Simulation summary

Task: estimate the PBE0 result for NaAsSe2 (Pbca).
Answer: cell volume V (64 atoms) 1758 Å³

Q: What does r2SCAN+D4+SOC give for KTlS3 (Cmc21)?
A: The unit cell volume is 526.4 Å³ and the number of atoms in the cell is 20.

Task: estimate the r2SCAN+rVV10 result for C20H24CdCl2N4O10 (P-1).
Answer: volume of the conventional unit cell (Z = 1) 578.9 Å³

Task: estimate the PET-OMat-S (machine-learned potential) result for Ru2Ni2SiGe3 (Pm).
Answer: unit cell volume (8 atoms) 111.7 Å³

Task: estimate the r2SCAN+U result for Ag3Co2F7 (silver cobalt fluoride) (Fmm2).
Answer: unit cell volume (Z = 4) 642.2 Å³

Q: What does r2SCAN+U give for RaUO3 (Imma)?
A: The volume of the unit cell (Z = 4) is 359.0 Å³.

Q: What does r2SCAN+rVV10 give for Zr2InN MAX phase?
A: The cell volume V (Z = 2) is 138.6 Å³.

Task: estimate the PET-MAD-S 1.6 (machine-learned potential) result for indium(I) chloride (InCl) (Cmcm).
Answer: unit-cell volume (8 atoms) 233.6 Å³ and volume per atom 29.20 Å³

Q: What does MACE-MPA-0+D3(BJ) (machine-learned potential) give for CdHgBr2I2 (P-4m2)?
A: The conventional cell volume is 220.0 Å³ and the number of atoms in the cell is 6.

Task: estimate the r2SCAN result for LiCa15In31GeO64 (R3m).
Answer: cell volume (hexagonal axes, 336 atoms) 4758 Å³

Task: estimate the PBE result for MnGa3O6 (P-1).
Answer: conventional cell volume (Z = 2) 223.0 Å³

Q: What does MACE-MPA-0 (machine-learned potential) give for NiFe intermetallic (Cmmm)?
A: The cell volume V is 137.7 Å³ and the number of atoms in the cell is 12.